Simulation summary

MgSc2In in Cmcm, cadmium-for-indium substitution, substitution level 1/12; DFT-PBEsol; electronic density of states near the Fermi level (within about 0.4 eV): 0.815 states/eV per atom
Zr3TaSe8 in R-3m, atomically thin sheet, 1-layer slab; r2SCAN+D3(BJ); formation energy from the elements: -1.30 eV atom⁻¹
NaCdGaF6 in P-31c; r2SCAN shifted to the HSE06 gap; E_onset (direct absorption, α = 1/μm): 6.99 eV; calculated absorption edge offset above E_g: 0.32 eV; E_onset (direct absorption, α = 10/μm): 7.74 eV; direct optical absorption coefficient α at λ = 589 nm: 0.00 per μm; ideal PCE at 0.5 μm absorber thickness (direct transitions only): 0.0 %
Fe5(PO4)2(P2O7)2 in P2_1; r2SCAN+U; opposite-spin valence band edge below the VBM: 1.14 eV; opposite-spin conduction band edge above the CBM: 0.26 eV
Ru2CuNi in Pmm2; DFT-PBEsol; formation energy from the elements: 0.14 eV atom⁻¹
CaMg3GeN4 in Cm, erbium-for-calcium substitution, chemical potential limit: equilibrium with host decomposition phases; r2SCAN with HSE06 band edges (remark: further charges may be stable); formation energy for E_F in the middle of the band gap: 0.85 eV
glassy Si–Te (21 at.% Si and 79 at.% Te); r2SCAN+rVV10 (remark: a learned potential made the glass); harmonic vibrational heat capacity per unit mass at 500 K: 0.229 J/g·K; harmonic vibrational heat capacity per unit mass at 600 K: 0.230 J/g·K
MgHfRh2 in P4/mmm; DFT (r2SCAN); Bader volume averaged over Mg sites: 5.2 Å3; Bader volume averaged over Hf sites: 13.0 Å3; Bader volume averaged over Rh sites: 22.6 Å3
FeRuO4 in I41md; DFT (r2SCAN); average volume per atom: 10.3 A^3/atom
Ag2SiTe3 in Cmc2_1; r2SCAN + spin-orbit coupling (remark: The undoped crystal's own electrons and holes change the coefficient by 10 μV/K or more up to 10¹⁹ per cm³ at 900 K, and the second set's often at heavier doping and lower temperature too. Those values hang on the gap, and on giving electrons and holes the same relaxation time. r2SCAN usually makes a gap too narrow. HSE06 gives these bands a gap of 1.12 eV); intrinsic S_aa(600 K): -222 μV K⁻¹; intrinsic S_aa(900 K): -94 μV K⁻¹; b-axis Seebeck coefficient α_b (undoped, T = 600 K): 8 μV K⁻¹; b-axis Seebeck coefficient α_b (undoped, T = 900 K): 93 μV K⁻¹; undoped thermopower at 600 K with ∇T along c: 36 μV K⁻¹; undoped thermopower at 900 K with ∇T along c: 68 μV K⁻¹
CdZn3Te4 in R3m, (11-20) surface, 6.5 Å film; HLE16; VBM depth below vacuum: 6.71 eV
C5H4Br2OS2 in C2/c, at 1 GPa; rVV10; reciprocal of the direction-averaged inverse hole effective mass: 0.878 m0
Na2AgCuF8 in P-1; DFT (r2SCAN); hole effective mass m_h* at 2° from [001]: 1.3 m0; hole mass along an axis tilted 7° from [1−10]: 21 m0; hole mass along an axis tilted 12° from [110]: 39 m0
Ba3CdO4 in R-3c; DFT (r2SCAN); average volume per atom: 19.5 A^3/atom
alpha-Ta5Si3 in I4/mcm, neutral Ta vacancy, site 4b at 0 0.5 0.25, Ta-rich; DFT (r2SCAN); defect formation energy (no ionic relaxation): 3.19 eV; change in total magnetization: 0.0 μB
Mg3Ag2Zn9 in Immm; DFT (r2SCAN); 400–700 nm absorption cross section per volume of a sphere in water in the small-particle limit: 9.5 μm²/μm³; 700–1350 nm absorption cross section per volume of a sphere in water in the small-particle limit: 2.2 μm²/μm³